First-principles data

Crystal, Space group, Case, Functional, Remark, Result
C8H16Cu4I4S4, #85, -, r²SCAN+rVV10, -, K/G 1.56; longitudinal sound velocity vL 2.86 km/s; transverse sound velocity 1.68 km/s; mean sound speed 1.87 km/s; θD 231 K; glass limit of κ_lat 0.60 W m-1 K-1
Cl6 Cr1 Cu1 Rb1, #5, -, r²SCAN+U+rVV10, -, E_above_hull 52 meV/atom; crystal density 2.85 g/cm³
Mn1 Rh3 Ti2, #123, -, r²SCAN+SOC, -, magneto-crystalline anisotropy energy density K_MCA -1.00 MJ/m³; anisotropy energy E_ani -0.55 meV per magnetic atom; spin part of the magnetisation 0.65 T
In1 Sc1 Sn1, #63, -, r²SCAN+rVV10, -, crystal density 6.74 g/cm³; energy relative to competing phases 12 meV/atom; cohesive energy 3.95 eV atom⁻¹; density of states at the Fermi energy 0.54 per eV per atom
TlPbLaBr6, P-31c, -, r²SCAN+rVV10 shifted to the HSE06 gap, -, no(589 nm) 2.04; nc(589 nm) 1.99
P1 Pd1 Sr1, #109, -1% uniaxial strain parallel to [100], r²SCAN, without LO-TO splitting, highest-frequency Γ mode without LO–TO splitting 306 cm-1
tellurite (tellurium dioxide), -, holes, r²SCAN+SOC, -, largest ratio of power factor to scattering time at 300 K 9.5 ×10¹⁰ W/(m K² s); largest ratio of power factor to scattering time at 600 K 28 ×10¹⁰ W/(m K² s); largest ratio of power factor to scattering time at 900 K 44 ×10¹⁰ W/(m K² s)
trigonal La2O3 (01-11) on a Ge2Sb2Te5 (0001) substrate, -, -, r²SCAN+rVV10, -, interface separation energy 0.37 J/m^2; shortest nearest-neighbour distance across the interface 3.09 angstrom; dipole-induced potential shift at the interface -0.27 eV
ZrIr2, Cmmm, -, r²SCAN, -, lowest ω_opt(Γ) (< 0 if imaginary) 80.71 cm-1
Ag3 Ca4 Sn1, #166, -, r²SCAN, -, hyperbolic spectral bandwidth Δ(ħω) 0.00 eV; average interband dielectric loss factor ε″ over the 800–2500 nm band 28
TaCu2Al5, I4/mmm, at 6 GPa, optB86b-vdW, -, N(E) within ~0.2 eV of EF 0.373 states/eV per atom
Ag (111)/tetragonal zirconia-type HfO2 (101), -, -, r²SCAN+rVV10, -, interface spacing 2.44 angstrom
Ag2 S1 Te3 Y2, #8, -, r²SCAN, signs depend on the cell's orientation, d11 (SHG) -73.3 pm/V; d33 (SHG) 64.6 pm/V; d12 (SHG) -24.4 pm/V; d32 (SHG) 18.9 pm/V; d13 (SHG) 14.5 pm/V; d31 (SHG) 11.3 pm/V
K1 Mo1 Rb1 Se4, #11, -, r²SCAN+rVV10, -, average QTAIM charge of Rb 0.83 e; average QTAIM charge of K 0.82 e; average QTAIM charge of Mo 1.31 e; average QTAIM charge of Se -0.74 e
B1 N3 Sr3, #123, -, r²SCAN, -, E_above_hull 0.0 meV/atom; cohesive energy 4.82 eV atom⁻¹; crystal density 4.27 g/cm³
Te (10-10)/PbSe (110) heterojunction, -, -, r²SCAN+rVV10 with HSE06 band edges, -, VBM of Te relative to PbSe -0.34 eV
amorphous Lu1O1.29N0.14 on 4H-SiC, -, -, r²SCAN with hybrid band edges, a learned potential made the glass, valence-edge offset (barrier for holes from 4H-SiC into Lu1O1.29N0.14) 1.494 eV
Gd1 La1 O4 Rb2, #164, -, r²SCAN, -, E_above_hull 18 meV/atom; cohesive energy 5.43 eV atom⁻¹; crystal density 5.89 g/cm³
MgPd2Ga, P63/mmc, -, r²SCAN+D3(BJ)-ATM, -, ΔEf -0.64 eV atom⁻¹
Pr3Ni4Ge4, Immm, -, r²SCAN, -, "plasma frequency along the a axis 3.8 eV; ħω_p,b 3.8 eV; plasma frequency ωp along c 2.9 eV"
Ca6FeN5, P63/mcm, -, r²SCAN, -, phonon free energy Fph(50 K) 53 meV/atom; phonon free energy Fph(100 K) 52 meV/atom; phonon free energy Fph(200 K) 41 meV/atom; phonon free energy Fph(298 K) 22 meV/atom; phonon free energy Fph(600 K) -76 meV/atom; phonon free energy Fph(1000 K) -263 meV/atom
Au6 In1 Zn1, #123, -, r²SCAN, -, unscreened Drude ħω_p 8.31 eV; quasi-static Q_LSPR (−ε1/ε2) at 633 nm 1.1; solar-weighted absorptance of an optically thick sample 22 %; fraction of daylight transmitted by a 10-nm-thick film 37 %; hyperbolic spectral bandwidth Δ(ħω) 0.00 eV; average interband dielectric loss factor ε″ over the 800–2500 nm band 8.4
LaTcO4Cl, C2/m, -, HSE, -, calculated minimum direct energy gap 1.81 eV
As1 S2 Sb3 Y6, #12, -, r²SCAN+rVV10, -, first-neighbor distance r(Y–As) 2.88 angstrom; first-neighbor distance r(Y–S) 2.88 angstrom; first-neighbor distance r(Y–Sb) 3.02 angstrom